Computed values

Q: What does r²SCAN, for its lowest face give for Li2AgSb (F-43m)?
A: The specific surface energy is 0.50 J/m2.